Crystal & Symmetry & Method & Energy separation ΔE to the next valence band [eV] \\
\hline
Fr2PCl7 & Fm-3m, no. 225 & r2SCAN+rVV10 & 0.00 \\